Computed values

1. orthorhombic Zr$_{3}$Nb$_{3}$Ru$_{10}$B$_{4}$ (space group No. 38): DFT (r2SCAN) ΔE$_{hull}$ 0.0 meV atom⁻¹, cohesive energy 6.85 eV per atom, electronic DOS g(E$_{F}$) 0.23 per eV per atom, γ$_{band}$ 10.6 mJ/(mol K²), mass density 9.75 g/cc
2. melt-quenched amorphous tin-germanium-tellurium-selenium (11 at.% Sn, 32 at.% Ge, 28 at.% Te and 29 at.% Se): r²SCAN+rVV10 (remark: a learned potential made the glass) vibrational entropy at 300 K 5.33 k_B per atom, zero point energy E$_{ZP}$ 22.5 meV atom⁻¹
3. orthorhombic Mg$_{5}$Ge$_{2}$Bi$_{2}$ (space group No. 64): DFT (r2SCAN) ΔE$_{hull}$ 104 meV atom⁻¹, cohesive energy 2.51 eV per atom, electronic DOS g(E$_{F}$) 0.24 per eV per atom, γ$_{band}$ 5.13 mJ/(mol K²), mass density 5.54 g/cc, E$_{form}$ (SOC) -0.188 eV per atom
4. Lu6Zn23 (space group Fm-3m): DFT (r2SCAN) ΔE$_{hull}$ 9 meV atom⁻¹, cohesive energy 2.39 eV per atom, electronic DOS g(E$_{F}$) 0.28 per eV per atom, γ$_{band}$ 19.1 mJ/(mol K²), mass density 8.93 g/cc
5. trigonal Co$_{3}$Pt$_{2}$ (space group No. 164), biaxial ε$_{∥}$ = -0.75%, (0001) plane: PBEsol+DMFT coefficient of the T-linear term in the electronic heat capacity 85.65 mJ/(mol K²)
6. hexagonal HfPt$_{2}$Zn$_{3}$ (space group No. 191): DFT (r2SCAN) ΔE$_{hull}$ 69 meV atom⁻¹, cohesive energy 4.34 eV per atom, electronic DOS g(E$_{F}$) 0.56 per eV per atom, γ$_{band}$ 7.98 mJ/(mol K²), mass density 13.35 g/cc, E$_{form}$ (SOC) -0.638 eV per atom
7. monoclinic CaRuN$_{3}$ (space group No. 10): DFT (r2SCAN) ΔE$_{hull}$ 58 meV atom⁻¹, cohesive energy 4.91 eV per atom, electronic DOS g(E$_{F}$) 0.39 per eV per atom, γ$_{band}$ 4.60 mJ/(mol K²), mass density 4.79 g/cc
8. rhombohedral Ca$_{3}$MgSc$_{3}$Se$_{8}$ (space group No. 166): DFT (r2SCAN) ΔE$_{hull}$ 49 meV atom⁻¹, cohesive energy 4.68 eV per atom, electronic DOS g(E$_{F}$) 0.25 per eV per atom, γ$_{band}$ 9.0 mJ/(mol K²), mass density 4.21 g/cc
9. Y5TeSe4 (space group C2/m): r²SCAN+rVV10 ΔE$_{hull}$ 33 meV atom⁻¹, cohesive energy 5.43 eV per atom, electronic DOS g(E$_{F}$) 0.48 per eV per atom, γ$_{band}$ 11.4 mJ/(mol K²), mass density 5.98 g/cc, E$_{form}$ (SOC) -1.929 eV per atom
10. hexagonal YNi$_{2}$Ga (space group No. 194), biaxial ε$_{∥}$ = -3%, (0001) plane: PBEsol+DMFT coefficient of the T-linear term in the electronic heat capacity 6.132 mJ/(mol K²)
11. amorphous In44Ga30Zr26 oxide: r²SCAN+rVV10 (remark: a learned potential made the glass) vibrational entropy at 300 K 2.49 k_B per atom, zero point energy E$_{ZP}$ 65.1 meV atom⁻¹
12. orthorhombic La$_{2}$Rh$_{4}$Ga$_{3}$ (space group No. 64): DFT (r2SCAN) ΔE$_{hull}$ 16 meV atom⁻¹, cohesive energy 5.11 eV per atom, electronic DOS g(E$_{F}$) 0.40 per eV per atom, γ$_{band}$ 8.46 mJ/(mol K²), mass density 9.13 g/cc
13. hexagonal CaBi$_{4}$Si$_{3}$O$_{13}$ (space group No. 173): DFT (r2SCAN) heat capacity at 50 K and constant volume 94 J/(mol K), heat capacity at 100 K and constant volume 193 J/(mol K), heat capacity at 200 K and constant volume 317 J/(mol K), heat capacity at 298 K and constant volume 386 J/(mol K), heat capacity at 600 K and constant volume 475 J/(mol K), heat capacity at 1000 K and constant volume 504 J/(mol K)
14. Sr2MgMoO6 (space group I4/m): DFT (r2SCAN) heat capacity at 50 K and constant volume 37 J/(mol K), heat capacity at 100 K and constant volume 90 J/(mol K), heat capacity at 200 K and constant volume 160 J/(mol K), heat capacity at 298 K and constant volume 196 J/(mol K), heat capacity at 600 K and constant volume 233 J/(mol K), heat capacity at 1000 K and constant volume 243 J/(mol K)
15. tetragonal CuPd$_{2}$Sn (space group No. 123): PET-OMAD-S (machine-learned potential) mean coefficient of linear thermal expansion at T = 300 K 15.86 ×10⁻⁶ K⁻¹, Gruneisen gamma at 300 K 2.745, C$_{p}$ at 300 K 100.24 J/(mol K), S(298.15 K) 156.76 J/(mol K)
16. orthorhombic HfV$_{2}$N (space group No. 65): PBEsol+DMFT coefficient of the T-linear term in the electronic heat capacity 13.788 mJ/(mol K²)